DFT results

| Formula | Space group | Theory | Result |
|---|---|---|---|
| wurtzite aluminum monophosphide | P6_3mc | GFN1-xTB (tight binding) | unit cell volume 86.01 Å³; number of atoms in the cell 4 |
| Ca2PbSnO6 | C2/m | SevenNet-0+D3(BJ) (machine-learned potential) | unit cell volume 269.2 Å³; number of atoms in the cell 20; volume per atom 13.46 Å³ |
| zinc-blende ZnSe | F-43m | r2SCAN | unit cell volume (Z = 4) 181.8 Å³ |
| Hf5NbC6 | C2/m | PBE | unit cell volume 295.0 Å³; number of formula units Z 2; volume per atom 12.29 Å³ |
| MgSn2P2 | R-3m | PBEsol | unit cell volume (hexagonal axes) 327.4 Å³; number of atoms in the cell 15 |
| NaOsH2Br8 | C2/m | r2SCAN+rVV10 | unit cell volume (24 atoms) 638.4 Å³ |
| SrCd2I6 | P-31m | r2SCAN+rVV10 | unit cell volume (Z = 1) 353.7 Å³ |
| hcp cobalt metal | - | HSEsol | unit cell volume (2 atoms) 20.92 Å³ |
| Cs2PbH4 | I4/mmm | vdW-DF2 | unit cell volume (14 atoms) 365.2 Å³ |
| ZrCu9In2 | R-3m | r2SCAN | unit cell volume (hexagonal axes) 504.0 Å³; number of atoms in the cell 36 |
| LiCuO2 | C2/m | r2SCAN+U | unit cell volume (Z = 2) 74.08 Å³ |
| RuGe | Pm-3m | LDA | unit cell volume (2 atoms) 26.77 Å³; volume per atom 13.39 Å³ |
| Ba2RuFeO6 | P-3m1 | PBE+U | unit cell volume 409.5 Å³; number of atoms in the cell 30 |
| HfCuGa | P-6m2 | r2SCAN | unit cell volume 96.31 Å³; number of atoms in the cell 6 |
| Be2Hg3SSe4 | I-4m2 | r2SCAN | unit cell volume (Z = 2) 467.8 Å³ |
| SrAg2Ga2 | I4/mmm | PBEsol | unit cell volume 212.5 Å³; number of atoms in the cell 10; volume per atom 21.25 Å³ |
| V2O3F | Amm2 | r2SCAN+U | unit cell volume (60 atoms) 631.8 Å³ |
| FePd2 | P-3m1 | r2SCAN | unit cell volume 42.60 Å³; number of atoms in the cell 3 |
| HfMoCN | P3m1 | PET-OMat-S (machine-learned potential) | unit cell volume (4 atoms) 44.85 Å³; volume per atom 11.21 Å³ |
| Al3GaAs4 | P3m1 | PBEsol | unit cell volume 182.4 Å³; number of formula units Z 1; volume per atom 22.79 Å³ |
| Cu3S2 | R32 | MACE-MPA-0 (machine-learned potential) | unit cell volume (hexagonal axes, Z = 3) 234.1 Å³; volume per atom 15.61 Å³ |
| elemental sulfur | P2_1/c | r2SCAN+D4 | unit cell volume (24 atoms) 595.7 Å³ |
| NiRhO(AsO4) | C2/c | r2SCAN+U | unit cell volume (Z = 4) 377.3 Å³; volume per atom 11.79 Å³ |
| Sr6As3ICl2 | C2/m | TM | unit cell volume 773.5 Å³; number of formula units Z 2; volume per atom 32.23 Å³ |